## ZnH$_{4}$C$_{4}$O$_{4}$ [C2/c], p-type conduction
r2SCAN with spin–orbit coupling results
remark: The holes are so heavy that they may hop rather than move in bands, which the calculation assumes
Seebeck coefficient at 600 K (doping 1e+18 per cm³): 879 μV/K
Seebeck coefficient at 600 K (doping 1e+19 per cm³): 681 μV/K
Seebeck coefficient at 600 K (doping 1e+20 per cm³): 483 μV/K
Seebeck coefficient at 600 K (doping 1e+21 per cm³): 286 μV/K

## CaBi2O5 [Cmcm], electrons
HSE06 with spin–orbit coupling results
Seebeck coefficient at 600 K (doping 1e+21 per cm³): -1 μV/K

## CeHf$_{3}$O$_{8}$ [P$\bar{1}$], p-type conduction
HSE06 with spin–orbit coupling results
Seebeck coefficient at 600 K (doping 1e+18 per cm³): 775 μV/K
Seebeck coefficient at 600 K (doping 1e+19 per cm³): 577 μV/K
Seebeck coefficient at 600 K (doping 1e+20 per cm³): 379 μV/K
Seebeck coefficient at 600 K (doping 1e+21 per cm³): 186 μV/K

## AgSeSrTe$_{2}$Y [Cmcm], p-type conduction
r2SCAN with spin–orbit coupling results
remark: The undoped crystal's own electrons and holes change the coefficient by 10 μV/K or more up to 10¹⁸ per cm³ at 900 K, and the second set's often at heavier doping and lower temperature too. Those values hang on the gap, and on giving electrons and holes the same relaxation time. r2SCAN usually makes a gap too narrow. HSE06 gives these bands a gap of 1.37 eV
Seebeck coefficient at 600 K (doping 1e+18 per cm³): 543 μV/K
Seebeck coefficient at 600 K (doping 1e+19 per cm³): 348 μV/K
Seebeck coefficient at 600 K (doping 1e+20 per cm³): 176 μV/K
Seebeck coefficient at 600 K (doping 1e+21 per cm³): 55 μV/K

## Ag$_{2}$O$_{3}$S [P2$_{1}$/c], n-type conduction
r2SCAN with spin–orbit coupling results
Seebeck coefficient at 600 K (doping 1e+18 per cm³): -730 μV/K
Seebeck coefficient at 600 K (doping 1e+19 per cm³): -532 μV/K
Seebeck coefficient at 600 K (doping 1e+20 per cm³): -334 μV/K
Seebeck coefficient at 600 K (doping 1e+21 per cm³): -138 μV/K

## HgSnYb [P6$_{3}$mc], p-type conduction
r2SCAN with spin–orbit coupling results
remark: The undoped crystal's own electrons and holes change the coefficient by 10 μV/K or more up to 10²¹ per cm³ at 300 K, up to 10²¹ at 600 K and up to 10²¹ at 900 K, and the second set's often at heavier doping and lower temperature too. Those values, of which some even have their sign reversed, hang on the overlap, and on giving electrons and holes the same relaxation time. r2SCAN can close a real gap
Seebeck coefficient at 600 K (doping 1e+18 per cm³): -70 μV/K
Seebeck coefficient at 600 K (doping 1e+19 per cm³): -70 μV/K
Seebeck coefficient at 600 K (doping 1e+20 per cm³): -71 μV/K
Seebeck coefficient at 600 K (doping 1e+21 per cm³): -78 μV/K

## O$_{5}$V$_{2}$ [P2$_{1}$/c], n-type conduction
HSE06 with spin–orbit coupling results
Seebeck coefficient at 600 K (doping 1e+18 per cm³): -668 μV/K
Seebeck coefficient at 600 K (doping 1e+19 per cm³): -471 μV/K
Seebeck coefficient at 600 K (doping 1e+20 per cm³): -282 μV/K
Seebeck coefficient at 600 K (doping 1e+21 per cm³): -129 μV/K

## La2ZrS5 [Pnma], holes
HSE06 with spin–orbit coupling results
Seebeck coefficient at 600 K (doping 1e+18 per cm³): 534 μV/K
Seebeck coefficient at 600 K (doping 1e+19 per cm³): 339 μV/K
Seebeck coefficient at 600 K (doping 1e+20 per cm³): 169 μV/K
Seebeck coefficient at 600 K (doping 1e+21 per cm³): 76 μV/K

## BaLa2TiN4 [Cmcm], holes
r2SCAN with spin–orbit coupling results
remark: The undoped crystal's own electrons and holes change the coefficient by 10 μV/K or more up to 10¹⁸ per cm³ at 900 K, and the second set's often at heavier doping and lower temperature too. Those values hang on the gap, and on giving electrons and holes the same relaxation time. r2SCAN usually makes a gap too narrow. HSE06 gives these bands a gap of 1.95 eV
Seebeck coefficient at 600 K (doping 1e+18 per cm³): 767 μV/K
Seebeck coefficient at 600 K (doping 1e+19 per cm³): 569 μV/K
Seebeck coefficient at 600 K (doping 1e+20 per cm³): 371 μV/K
Seebeck coefficient at 600 K (doping 1e+21 per cm³): 175 μV/K

## K$_{2}$C$_{2}$O$_{4}$·H$_{2}$O [C2/c], n-type conduction
HSE06 with spin–orbit coupling results
remark: The electrons are so heavy that they may hop rather than move in bands, which the calculation assumes
Seebeck coefficient at 600 K (doping 1e+18 per cm³): -774 μV/K
Seebeck coefficient at 600 K (doping 1e+19 per cm³): -576 μV/K
Seebeck coefficient at 600 K (doping 1e+20 per cm³): -377 μV/K
Seebeck coefficient at 600 K (doping 1e+21 per cm³): -173 μV/K

## AgSSeY [P2$_{1}$], n-type conduction
r2SCAN with spin–orbit coupling results
Seebeck coefficient at 600 K (doping 1e+18 per cm³): -501 μV/K
Seebeck coefficient at 600 K (doping 1e+19 per cm³): -308 μV/K
Seebeck coefficient at 600 K (doping 1e+20 per cm³): -150 μV/K
Seebeck coefficient at 600 K (doping 1e+21 per cm³): -99 μV/K

## Sc2S3 [C2/m], holes
r2SCAN with spin–orbit coupling results
Seebeck coefficient at 600 K (doping 1e+18 per cm³): 618 μV/K
Seebeck coefficient at 600 K (doping 1e+19 per cm³): 421 μV/K
Seebeck coefficient at 600 K (doping 1e+20 per cm³): 236 μV/K
Seebeck coefficient at 600 K (doping 1e+21 per cm³): 96 μV/K

## AgCu$_{3}$In$_{4}$Te$_{8}$ [P1], p-type conduction
r2SCAN with spin–orbit coupling results
remark: The undoped crystal's own electrons and holes change the coefficient by 10 μV/K or more up to 10¹⁸ per cm³ at 600 K and up to 10¹⁹ at 900 K, and the second set's often at heavier doping and lower temperature too. Those values, of which some even have their sign reversed, hang on the gap, and on giving electrons and holes the same relaxation time. r2SCAN usually makes a gap too narrow. HSE06 gives these bands a gap of 0.75 eV
Seebeck coefficient at 600 K (doping 1e+18 per cm³): 150 μV/K
Seebeck coefficient at 600 K (doping 1e+19 per cm³): 339 μV/K
Seebeck coefficient at 600 K (doping 1e+20 per cm³): 167 μV/K
Seebeck coefficient at 600 K (doping 1e+21 per cm³): 55 μV/K

## Cu$_{2}$S$_{4}$SnZn [P$\bar{4}$2c], p-type conduction
HSE06 with spin–orbit coupling results
Seebeck coefficient at 600 K (doping 1e+18 per cm³): 676 μV/K
Seebeck coefficient at 600 K (doping 1e+19 per cm³): 479 μV/K
Seebeck coefficient at 600 K (doping 1e+20 per cm³): 285 μV/K
Seebeck coefficient at 600 K (doping 1e+21 per cm³): 112 μV/K

## CdSe$_{5}$Zn$_{4}$ [R3m], n-type conduction
HSE06 with spin–orbit coupling results
Seebeck coefficient at 600 K (doping 1e+18 per cm³): -325 μV/K
Seebeck coefficient at 600 K (doping 1e+19 per cm³): -147 μV/K
Seebeck coefficient at 600 K (doping 1e+20 per cm³): -43 μV/K

## AsSe$_{3}$Te [P2$_{1}$/m], n-type conduction
HSE06 with spin–orbit coupling results
Seebeck coefficient at 600 K (doping 1e+18 per cm³): 4 μV/K
Seebeck coefficient at 600 K (doping 1e+19 per cm³): 4 μV/K
Seebeck coefficient at 600 K (doping 1e+20 per cm³): 5 μV/K
Seebeck coefficient at 600 K (doping 1e+21 per cm³): 8 μV/K

## O$_{3}$PtSe [P2$_{1}$/m], n-type conduction
r2SCAN with spin–orbit coupling results
Seebeck coefficient at 600 K (doping 1e+18 per cm³): -743 μV/K
Seebeck coefficient at 600 K (doping 1e+19 per cm³): -545 μV/K
Seebeck coefficient at 600 K (doping 1e+20 per cm³): -348 μV/K
Seebeck coefficient at 600 K (doping 1e+21 per cm³): -165 μV/K

## BaAu2GeSeS3 [P1], electrons
r2SCAN with spin–orbit coupling results
remark: The undoped crystal's own electrons and holes change the coefficient by 10 μV/K or more up to 10¹⁸ per cm³ at 900 K, and the second set's often at heavier doping and lower temperature too. Those values hang on the gap, and on giving electrons and holes the same relaxation time. r2SCAN usually makes a gap too narrow. HSE06 gives these bands a gap of 1.44 eV
Seebeck coefficient at 600 K (doping 1e+18 per cm³): -503 μV/K
Seebeck coefficient at 600 K (doping 1e+19 per cm³): -311 μV/K
Seebeck coefficient at 600 K (doping 1e+20 per cm³): -148 μV/K
Seebeck coefficient at 600 K (doping 1e+21 per cm³): -58 μV/K

## B1 MgS, n-type conduction
r2SCAN with spin–orbit coupling results
Seebeck coefficient at 600 K (doping 1e+18 per cm³): -549 μV/K
Seebeck coefficient at 600 K (doping 1e+19 per cm³): -353 μV/K
Seebeck coefficient at 600 K (doping 1e+20 per cm³): -168 μV/K
Seebeck coefficient at 600 K (doping 1e+21 per cm³): -50 μV/K

## 9R-BaO$_{3}$Si, p-type conduction
HSE06 with spin–orbit coupling results
Seebeck coefficient at 600 K (doping 1e+18 per cm³): 680 μV/K
Seebeck coefficient at 600 K (doping 1e+19 per cm³): 482 μV/K
Seebeck coefficient at 600 K (doping 1e+20 per cm³): 287 μV/K
Seebeck coefficient at 600 K (doping 1e+21 per cm³): 119 μV/K

## BaSrNb4O12 [P4/mmm], holes
r2SCAN with spin–orbit coupling results
Seebeck coefficient at 600 K (doping 1e+18 per cm³): 822 μV/K
Seebeck coefficient at 600 K (doping 1e+19 per cm³): 623 μV/K
Seebeck coefficient at 600 K (doping 1e+20 per cm³): 425 μV/K
Seebeck coefficient at 600 K (doping 1e+21 per cm³): 226 μV/K

## GePtSe$_{3}$ [C2/m], n-type conduction
HSE06 with spin–orbit coupling results
Seebeck coefficient at 600 K (doping 1e+18 per cm³): -459 μV/K
Seebeck coefficient at 600 K (doping 1e+19 per cm³): -265 μV/K
Seebeck coefficient at 600 K (doping 1e+20 per cm³): -108 μV/K
Seebeck coefficient at 600 K (doping 1e+21 per cm³): -73 μV/K

## CrNa$_{2}$O$_{4}$ [Cmcm], p-type conduction
r2SCAN with spin–orbit coupling results
Seebeck coefficient at 600 K (doping 1e+18 per cm³): 784 μV/K
Seebeck coefficient at 600 K (doping 1e+19 per cm³): 586 μV/K
Seebeck coefficient at 600 K (doping 1e+20 per cm³): 389 μV/K
Seebeck coefficient at 600 K (doping 1e+21 per cm³): 203 μV/K

## B$_{2}$Mg$_{2}$O$_{5}$ [P$\bar{1}$], p-type conduction
HSE06 with spin–orbit coupling results
Seebeck coefficient at 600 K (doping 1e+18 per cm³): 789 μV/K
Seebeck coefficient at 600 K (doping 1e+19 per cm³): 591 μV/K
Seebeck coefficient at 600 K (doping 1e+20 per cm³): 392 μV/K
Seebeck coefficient at 600 K (doping 1e+21 per cm³): 192 μV/K

## Mo$_{2}$SSe$_{2}$Te [P3m1], n-type conduction
r2SCAN with spin–orbit coupling results
remark: The undoped crystal's own electrons and holes change the coefficient by 10 μV/K or more up to 10²⁰ per cm³ at 300 K, up to 10²⁰ at 600 K and up to 10²⁰ at 900 K, and the second set's often at heavier doping and lower temperature too. Those values, of which some even have their sign reversed, hang on the overlap, and on giving electrons and holes the same relaxation time. r2SCAN can close a real gap. HSE06 gives these bands no gap
Seebeck coefficient at 600 K (doping 1e+18 per cm³): 12 μV/K
Seebeck coefficient at 600 K (doping 1e+20 per cm³): -23 μV/K

## AuAsO4 [C2/c], holes
r2SCAN with spin–orbit coupling results
Seebeck coefficient at 600 K (doping 1e+18 per cm³): 800 μV/K
Seebeck coefficient at 600 K (doping 1e+19 per cm³): 601 μV/K
Seebeck coefficient at 600 K (doping 1e+20 per cm³): 404 μV/K
Seebeck coefficient at 600 K (doping 1e+21 per cm³): 208 μV/K

## Ag2 Cu1 Ta1 Te4 [P-42m], free carriers (electrons)
r2SCAN with spin–orbit coupling results
remark: The undoped crystal's own electrons and holes change the coefficient by 10 μV/K or more up to 10¹⁸ per cm³ at 900 K, and the second set's often at heavier doping and lower temperature too. Those values hang on the gap, and on giving electrons and holes the same relaxation time. r2SCAN usually makes a gap too narrow. HSE06 gives these bands a gap of 1.63 eV
Seebeck coefficient at 600 K (doping 1e+18 per cm³): -683 μV/K
Seebeck coefficient at 600 K (doping 1e+19 per cm³): -485 μV/K
Seebeck coefficient at 600 K (doping 1e+20 per cm³): -290 μV/K
Seebeck coefficient at 600 K (doping 1e+21 per cm³): -113 μV/K

## HoD3-type H$_{3}$Tb, n-type conduction
r2SCAN with spin–orbit coupling results
remark: The undoped crystal's own electrons and holes change the coefficient by 10 μV/K or more up to 10¹⁹ per cm³ at 300 K, up to 10¹⁹ at 600 K and up to 10²⁰ at 900 K, and the second set's often at heavier doping and lower temperature too. Those values, of which some even have their sign reversed, hang on the gap, and on giving electrons and holes the same relaxation time. r2SCAN can close a real gap. In the DFT code and without spin-orbit coupling, HSE06 gives these bands a gap of 0.27 eV
Seebeck coefficient at 600 K (doping 1e+18 per cm³): 10 μV/K
Seebeck coefficient at 600 K (doping 1e+19 per cm³): -43 μV/K
Seebeck coefficient at 600 K (doping 1e+20 per cm³): -107 μV/K

## C$_{2}$LaRh [P4$_{1}$], p-type conduction
r2SCAN with spin–orbit coupling results
remark: The undoped crystal's own electrons and holes change the coefficient by 10 μV/K or more up to 10²⁰ per cm³ at 300 K, up to 10²⁰ at 600 K and up to 10²¹ at 900 K, and the second set's often at heavier doping and lower temperature too. Those values hang on the gap, and on giving electrons and holes the same relaxation time. r2SCAN can close a real gap. HSE06 gives these bands a gap of 0.19 eV
Seebeck coefficient at 600 K (doping 1e+18 per cm³): 29 μV/K
Seebeck coefficient at 600 K (doping 1e+19 per cm³): 33 μV/K
Seebeck coefficient at 600 K (doping 1e+20 per cm³): 67 μV/K
Seebeck coefficient at 600 K (doping 1e+21 per cm³): 73 μV/K

## AsCuS$_{4}$Sn [Imma], p-type conduction
r2SCAN with spin–orbit coupling results
remark: The undoped crystal's own electrons and holes change the coefficient by 10 μV/K or more up to 10¹⁸ per cm³ at 300 K, up to 10¹⁹ at 600 K and up to 10²⁰ at 900 K, and the second set's often at heavier doping and lower temperature too. Those values, of which some even have their sign reversed, hang on the gap, and on giving electrons and holes the same relaxation time. r2SCAN usually makes a gap too narrow. HSE06 gives these bands a gap of 0.66 eV
Seebeck coefficient at 600 K (doping 1e+18 per cm³): -65 μV/K
Seebeck coefficient at 600 K (doping 1e+19 per cm³): 188 μV/K
Seebeck coefficient at 600 K (doping 1e+20 per cm³): 303 μV/K
Seebeck coefficient at 600 K (doping 1e+21 per cm³): 126 μV/K

## Ca$_{3}$P$_{4}$Si$_{2}$ [P2$_{1}$/c], n-type conduction
r2SCAN with spin–orbit coupling results
remark: The undoped crystal's own electrons and holes change the coefficient by 10 μV/K or more up to 10¹⁸ per cm³ at 900 K, and the second set's often at heavier doping and lower temperature too. Those values hang on the gap, and on giving electrons and holes the same relaxation time. r2SCAN usually makes a gap too narrow. HSE06 gives these bands a gap of 1.52 eV
Seebeck coefficient at 600 K (doping 1e+18 per cm³): -620 μV/K
Seebeck coefficient at 600 K (doping 1e+19 per cm³): -422 μV/K
Seebeck coefficient at 600 K (doping 1e+20 per cm³): -228 μV/K
Seebeck coefficient at 600 K (doping 1e+21 per cm³): -72 μV/K

## OTl$_{2}$ [R$\bar{3}$m], p-type conduction
r2SCAN with spin–orbit coupling results
remark: The undoped crystal's own electrons and holes change the coefficient by 10 μV/K or more up to 10¹⁸ per cm³ at 600 K and up to 10¹⁹ at 900 K, and the second set's often at heavier doping and lower temperature too. Those values, of which some even have their sign reversed, hang on the gap, and on giving electrons and holes the same relaxation time. r2SCAN usually makes a gap too narrow. HSE06 gives these bands a gap of 0.89 eV
Seebeck coefficient at 600 K (doping 1e+18 per cm³): 641 μV/K
Seebeck coefficient at 600 K (doping 1e+19 per cm³): 529 μV/K
Seebeck coefficient at 600 K (doping 1e+20 per cm³): 333 μV/K
Seebeck coefficient at 600 K (doping 1e+21 per cm³): 147 μV/K